Simulation summary

- GaAgMg2Ba (space group I4mm): r²SCAN unit cell volume (Z = 2) 262.7 Å³
- Ni2CuAl4 (space group I4/mmm): r²SCAN unit cell volume 186.4 Å³, number of atoms in the cell 14
- Cr3Si-type triniobium aluminide: AM05 unit cell volume 136.3 Å³, number of formula units Z 2
- BiTeCl (space group P63mc): rev-vdW-DF2 unit cell volume 198.6 Å³, number of atoms in the cell 6
- PtCo2TlO6 (space group P312): r²SCAN unit cell volume (Z = 1) 144.0 Å³
- TlBiS2 (thallium bismuth sulfide) (space group P63/mmc): optB86b-vdW unit cell volume 215.4 Å³, number of atoms in the cell 8, volume per atom 26.92 Å³
- AlZr4Ge (space group P-6m2): PBE unit cell volume (Z = 1) 121.5 Å³
- MnSr3O5 (space group I4/mcm): PBE+U unit cell volume (36 atoms) 551.2 Å³
- TiZr6Sc2C9 (space group P-31m): r²SCAN unit cell volume 228.2 Å³, number of formula units Z 1, volume per atom 12.68 Å³
- LuNiOsSi2 (space group I-4m2): r²SCAN unit cell volume 152.3 Å³, number of atoms in the cell 10, volume per atom 15.23 Å³
- Ca6SO2Cl6 (space group P-31m): rVV10 unit cell volume 340.4 Å³, number of atoms in the cell 15
- Tl2ZnGeSe4 (space group I-42m): PET-OMAD-S (machine-learned potential) unit cell volume 403.1 Å³, number of atoms in the cell 16
- Bi3La10Te3 (space group P-62m): r2SCAN+rVV10 unit cell volume 527.2 Å³, number of formula units Z 1
- TiTe5 (space group Cmcm): vdW-DF3-opt2 unit cell volume 749.0 Å³, number of formula units Z 4
- Sr2P (space group Pnnm): HSE12s unit cell volume (Z = 2) 234.4 Å³
- Zn2Ba2PSbF2 (space group P4mm): PBEsol unit cell volume (Z = 1) 171.6 Å³, volume per atom 21.45 Å³